Simulation summary

DFT-HSE06 run on BeTe2Zn (Pmn21, no. 31), uniaxial ε_[001] = +2.4%, ε⊥ = 0 finished: calculated band-gap energy = 2.78 eV
B3PW91 run on Au2Cs3P2Rb (Pm, no. 6), neutral point defect V_P (6-fold site), 32-atom supercell finished: calculated largest gap near EF = 0.855 eV, largest local spin magnetic moment μ_spin = 0.019 μ_B
DFT-r2SCAN run on AuN3Sc4 (P63/mmc, no. 194) finished: magnetic moment per atom = 0.10 μ_B/atom
r2SCAN with HSE06 band edges run on As4Cu6Hg3S12 (R3, no. 146), point defect As_Cu, 9b site (0.03, 0.6, 0) (remark: further charges may be stable) finished: ZPL (e⁻ capture at q = +1) = 0.86 eV, dFC (electron capture, initial charge state +1) = 0.61 eV, mean energy of the phonons coupled to electron capture by a center of charge +1 = 12 meV, HR factor S, lower limit (e⁻ capture, charge state +1) = 49.5, classical CC-diagram barrier to nonradiative electron trapping by a defect of charge +1 = 0.03 eV
r2SCAN+rVV10 run on C9H14GdN3O10 (P-1, no. 2) finished: depth of the other spin channel's band edge below the valence band maximum = 0.02 eV, absolute difference between majority- and minority-spin CBM energies = 0.37 eV
DFT-r2SCAN run on Fe4Sb12Sc (Im-3, no. 204) finished: normalized volume derivative of the magnetic moment, (V/M)(dM/dV) = 3.95, incompressibility K = 73.3 GPa
r2SCAN+rVV10 run on P63/mmc Mo2GaC(0001) on P21 HfZrO4(001) [ferroelectric hafnia (100)] finished: minimum interfacial distance = 1.98 angstrom, interface dipole potential = 0.228 eV
DFT-PBEsol run on RbY2TlS4 (P-6m2) finished: Debye temperature ΘD from the average sound velocity = 268.7 K
DFT-r2SCAN run on MgAg5 (R32) finished: nearest-neighbour Ag–Ag distance = 2.89 angstrom, nearest-neighbour bond length d(Mg–Ag) = 2.90 angstrom
r2SCAN+rVV10 run on Br2Pb2S (Cmcm, no. 63) finished: VB1–VB2 splitting = 0.20 eV
r2SCAN+rVV10 with HSE06 band edges run on Cmc21 Ag2GeS3(110) on I4/mmm Na4OI2(001) finished: VBO (Ag2GeS3 − Na4OI2) = 0.160 eV, CBO (Ag2GeS3 − Na4OI2) = -1.94 eV
DFT-r2SCAN run on Ti2GaAl6 (C2/m) finished: N_3d(EF) of Ti in states/(eV·Ti atom) = 0.84, N_4s(EF) of Ga in states/(eV·Ga atom) = 0.018, N_4p(EF) of Ga in states/(eV·Ga atom) = 0.068, N_3p(EF) of Al in states/(eV·Al atom) = 0.16
DFT-HSE06 run on Mg2RuFeO6 (R3) (remark: doubtful) finished: calculated largest gap near EF = 2.446 eV, calculated E_gap (HOMO-LUMO) = 2.446 eV, largest local spin magnetic moment μ_spin = 4.137 μ_B
r2SCAN+U+rVV10 run on GaTiSnCl6 (C2) finished: mean Bader charge on gallium atoms = 0.79 e, mean Bader charge on titanium atoms = 1.91 e, mean Bader charge on tin atoms = 1.36 e, mean Bader charge on chlorine atoms = -0.68 e
r2SCAN shifted to the HSE06 gap run on K3LiO6Pb2 (C2/m, no. 12) finished: zero-frequency electronic refractive index = 1.98, optical dielectric constant = 3.94, index of refraction at 589 nm = 2.07, birefringence Δn at long wavelengths = 0.094, birefringence at 589 nm = 0.109, Abbe's number = 14
r2SCAN and r2SCAN+rVV10 run on CsHoS4Si (P212121, no. 19) finished: highest polar longitudinal optical phonon frequency = 589 cm-1
DFT-r2SCAN run on AcGa2Ir2Li (P-3m1, no. 164) finished: 6d orbital population per Ac atom (occupied states) = 2.1, centre of gravity of the occupied Ac 6d states with respect to the Fermi energy = -2.57 eV, 5f orbital population per Ac atom (occupied states) = 0.4, centre of gravity of the occupied Ac 5f states with respect to the Fermi energy = -2.30 eV, 5d orbital population per Ir atom (occupied states) = 8.2, centre of gravity of the occupied Ir 5d states with respect to the Fermi energy = -2.34 eV
DFT-r2SCAN run on YTaGa (P4/nmm) finished: mean Bader charge on yttrium atoms = 1.59 e, mean Bader charge on tantalum atoms = 0.11 e, mean Bader charge on gallium atoms = -1.70 e
DFT-r2SCAN run on AsBaBiCu (P4/nmm, no. 129), (100) slab, 4.4 Å thick film (remark: doubtful) finished: work function = 4.08 eV
MEAM (force field) run on Pt3V (Pmmn, no. 59) finished: Debye temperature ΘD from the average sound velocity = 322.9 K
DFT-r2SCAN run on Cu3Ni3S8 (R-3m, no. 166) finished: shear elastic modulus = 35.1 GPa, Young's modulus E = 94.9 GPa, Poisson ratio = 0.35, volumetric mass density = 4.70 g/cm^3, incompressibility K = 107 GPa, elastic anisotropy (universal index) = 0.56
DFT-r2SCAN run on Heusler GaNbRu2 finished: interband imaginary permittivity ε″ at 0.5 eV = 4.2, interband imaginary permittivity ε″ at 0.75 eV = 7.6, interband imaginary permittivity ε″ at 1 eV = 11, interband imaginary permittivity ε″ at 1.25 eV = 13, interband imaginary permittivity ε″ at 1.5 eV = 19, interband imaginary permittivity ε″ at 2 eV = 23
r2SCAN+U run on C2CaNiO6 (R-3, no. 148), (0001) slab, half a layer of Ni termination above CO3 finished: local moment on the nickel atoms nearest the surface = 1.65 μ_B
r2SCAN+rVV10 run on BaFSbSe2 (P-1, no. 2) finished: mass-specific isochoric heat capacity at 298 K = 0.273 J/g·K
r2SCAN+U run on CaNi2F6 (P-31m) finished: mean Bader charge on calcium atoms = 1.72 e, mean Bader charge on nickel atoms = 1.49 e, mean Bader charge on fluorine atoms = -0.78 e
DFT-r2SCAN run on FeSiU (Pnma, no. 62) finished: volumetric mass density = 10.77 g/cm^3, energy relative to the most stable decomposition products = -2 meV/atom, energy of cohesion = 5.29 eV/atom, density of states at the Fermi level = 0.74 per eV per atom
r2SCAN+rVV10 run on amorphous hafnium zirconium oxide (Hf0.62Zr0.38O2) (remark: a learned potential made the glass; this method failed its lab check; its conductivities tend to be low) finished: thermal conductivity at 600 K from Allen-Feldman theory = 1.05 W/m·K
DFT-r2SCAN run on BaCuRhZn (R3m, no. 160) finished: shear elastic modulus = 23.0 GPa, Young's modulus E = 61.3 GPa, Poisson ratio = 0.33, volumetric mass density = 6.79 g/cm^3, incompressibility K = 59.1 GPa, elastic anisotropy (universal index) = 2.5
DFT-r2SCAN run on Co5Si3 (P63/mcm) finished: imaginary permittivity ε″ at 633 nm = 20
r2SCAN+rVV10 run on a-Zr0.36Hf0.26Nb0.23Al0.15O2.04 (remark: a learned potential made the glass) finished: specific mass = 6.09 g/cm^3
r2SCAN+rVV10 with HSE06 band edges run on BaCl2(100) [Pnma] on SnO2(100) [P42/mnm] finished: VBO (BaCl2 − SnO2) = 0.27 eV, CBO (BaCl2 − SnO2) = 3.67 eV
r2SCAN shifted to the HSE06 gap run on B3F12Sc (P63/m, no. 176) finished: n(E ⊥ c) at 589 nm = 1.41, refractive index nc at 589 nm = 1.42